Calculated properties

r2SCAN predicts that MgZnTi2O6 (space group R3, No. 146) has a net magnetic moment per formula unit of 0.00 μB. r2SCAN predicts that AgCdVF6 (space group P-31c) (remark: another spin order may be lower) has a net magnetic moment per formula unit of 2.00 μB. r2SCAN gives ScVAl2B8 (space group P6mm) a net magnetic moment per formula unit of 0.00 μB. r²SCAN+U predicts that K2NiF4-type K2CoF4 has a net magnetic moment per formula unit of 0.00 μB. r2SCAN gives NaU3O5S3 (space group P-62m, No. 189) a net magnetic moment per formula unit of 0.00 μB. HSE06 gives Mn2C (space group Pnnm, No. 58) (remark: doubtful) a net magnetic moment per formula unit of 6.03 μB. r2SCAN gives RbVCl3 (space group P63/mmc) a net magnetic moment per formula unit of 0.00 μB. BEEF-vdW predicts that RuPd3Co2Si3 (space group Amm2, No. 38) (remark: another spin order may be lower) has a net magnetic moment per formula unit of 2.26 μB. r2SCAN gives LaIn4 (space group Cmmm, No. 65) a net magnetic moment per formula unit of 0.00 μB. r²SCANh predicts that Ca7Y5Os4O24 (space group P1) has a net magnetic moment per formula unit of 1.00 μB. BEEF-vdW predicts that TiW (space group Fd-3m, No. 227) has a net magnetic moment per formula unit of 0.00 μB. r2SCAN gives K2Mn2MoN4 (space group P42/nnm) a net magnetic moment per formula unit of 0.00 μB. r2SCAN predicts that Cs2LiCu5Se6 (space group Pmn2_1, No. 31) has a net magnetic moment per formula unit of 0.00 μB. r²SCAN+rVV10 gives BiSc6S4 (space group Cmcm, No. 63) a net magnetic moment per formula unit of 0.00 μB. PBE+U gives LiNbO3-type MnSnO3 (remark: not the ground state) a net magnetic moment per formula unit of 5.0 μB. r2SCAN gives Ta4Fe2N (space group Fd-3m, No. 227) a net magnetic moment per formula unit of 4.52 μB. r²SCAN+rVV10 gives Mg2OsH4 (space group Cmcm, No. 63) a net magnetic moment per formula unit of 0.00 μB. r2SCAN predicts that Ba2InSbO6 (space group Fm-3m) has a net magnetic moment per formula unit of 0.00 μB. r2SCAN predicts that cryolite-type Na3InF6 has a net magnetic moment per formula unit of 0.00 μB. PBE gives Rb2MnF6 (space group Fm-3m, No. 225) a net magnetic moment per formula unit of 0.00 μB. r2SCAN predicts that Sr2VSbO6 (space group Cmc2_1, No. 36) has a net magnetic moment per formula unit of 0.00 μB. vdW-DF-cx predicts that RhCo (space group C2/m, No. 12) (remark: another spin order may be lower) has a net magnetic moment per formula unit of 1.60 μB. PBE+D3(BJ) predicts that AsVSe4 (space group P-6m2, No. 187) (remark: another spin order may be lower) has a net magnetic moment per formula unit of 0.95 μB. HSEsol gives zincblende MgTe a net magnetic moment per formula unit of 0.00 μB.